Calculated properties

Sn$_{2}$GeTe$_{3}$ in No. 156 by r2SCAN => unit cell volume 187.2 Å³, number of formula units Z 1
half-Heusler YPdBi in No. 216 by r2SCAN => conventional cell volume 299.7 Å³, number of formula units Z 4
rhombohedral CdSnO$_{3}$ by MACE-MPA-0 (machine-learned potential) => unit cell volume (hexagonal axes, Z = 6) 405.8 Å³
InAs in No. 194 by MS1 => cell volume (4 atoms) 92.82 Å³
Rb$_{5}$Li$_{3}$O$_{4}$ in No. 215 by HSE06 => cell volume V 248.9 Å³, number of atoms in the cell 12
AcSeS in No. 62 by r2SCAN => volume of the unit cell (Z = 8) 644.4 Å³
MnCo$_{3}$Ga$_{2}$ in No. 65 by PBEsol => unit-cell volume 135.9 Å³, number of atoms in the cell 12, volume per atom 11.33 Å³
In$_{4}$NAs$_{2}$Bi in No. 8 by r2SCAN => cell volume V (16 atoms) 433.3 Å³
CsBaBr$_{3}$ in No. 62 by r2SCAN => cell volume 835.5 Å³, number of formula units Z 4, volume per atom 41.78 Å³
CdZn3PbO6 in R3m by r2SCAN => cell volume (hexagonal axes) 434.1 Å³, number of formula units Z 3
2H-WSe2 in P63/mmc by PET-OMat-S+D3(BJ) (machine-learned potential) => volume of the unit cell 120.0 Å³, number of formula units Z 2
Y$_{4}$AsSe$_{3}$ in No. 194 by PBEsol => unit cell volume 379.0 Å³, number of formula units Z 2
K2ZnZrSe4 in Fddd by r²SCAN+rVV10 => unit cell volume 1945 Å³, number of atoms in the cell 64
SnGe12Si3 in P3m1 by PET-OMAD-S (machine-learned potential) => unit cell volume 365.4 Å³, number of atoms in the cell 16, volume per atom 22.84 Å³
KW$_{2}$O$_{4}$F$_{5}$ in No. 15 by HSE06+D3 => volume of the unit cell (Z = 4) 757.0 Å³
RuCu2Al in Fm-3m by WC => unit cell volume 202.7 Å³, number of formula units Z 4
Al2AsSb in R3m by SevenNet-0 (machine-learned potential) => unit cell volume (hexagonal axes, 12 atoms) 319.2 Å³, volume per atom 26.60 Å³
YNiIr$_{2}$B in No. 123 by r2SCAN => cell volume V (Z = 1) 70.85 Å³
CaLaRu$_{4}$Ge$_{4}$ in No. 123 by r2SCAN => unit cell volume (10 atoms) 184.7 Å³
YInS$_{3}$ in No. 11 by HSE06 => cell volume V 283.3 Å³, number of atoms in the cell 10, volume per atom 28.33 Å³
MgGa$_{2}$Te$_{2}$Se$_{2}$ in No. 5 by r²SCAN+rVV10 => unit cell volume (14 atoms) 399.1 Å³, volume per atom 28.51 Å³
ZrTiSi$_{2}$O$_{8}$ in No. 71 by r2SCAN => unit-cell volume 233.3 Å³, number of formula units Z 2
BiSbBr in Cm by LDA => cell volume (24 atoms) 750.3 Å³
Ge4Te5 in P-3m1 by r²SCAN+rVV10 => cell volume 251.3 Å³, number of atoms in the cell 9, volume per atom 27.92 Å³
Ti3Cu4Sn2 in P-62m by HSE12s => volume of the unit cell 143.9 Å³, number of formula units Z 1
Sr$_{2}$IrTaO$_{6}$ in No. 12 by r2SCAN => volume of the conventional unit cell (Z = 2) 252.6 Å³
PdPtSb2 in P-3m1 by vdW-DF2 => volume of the unit cell (4 atoms) 95.43 Å³
Ta2MnB2 in P4/mbm by PBE => unit-cell volume 112.6 Å³, number of formula units Z 2, volume per atom 11.26 Å³
Pt3Ga in P63/mmc by r2SCAN => volume of the unit cell 120.0 Å³, number of formula units Z 2
NiAgCu$_{3}$Al$_{2}$ in No. 8 by r²SCAN+rVV10 => volume of the conventional unit cell (Z = 2) 177.5 Å³, volume per atom 12.68 Å³
K$_{3}$NaCu$_{2}$P$_{2}$ in No. 6 by r2SCAN => unit-cell volume 197.0 Å³, number of formula units Z 1, volume per atom 24.63 Å³
Pd$_{4}$Au$_{4}$Bi in No. 139 by r²SCAN+SOC => unit cell volume (Z = 2) 307.4 Å³